* La3Ru2Cu4 (C2/m, monoclinic): DFT-r2SCAN partial DOS of La 5d states at EF per eV and La atom 0.51, partial DOS of La 4f states at EF per eV and La atom 0.052, partial DOS of Ru 4d states at EF per eV and Ru atom 0.81, partial DOS of Cu 3d states at EF per eV and Cu atom 0.17
* BaAlGe (P63/mmc, hexagonal): DFT-r2SCAN partial DOS of Ba 5d states at EF per eV and Ba atom 0.77, partial DOS of Al 3p states at EF per eV and Al atom 0.33, partial DOS of Ge 4s states at EF per eV and Ge atom 0.019, partial DOS of Ge 4p states at EF per eV and Ge atom 0.17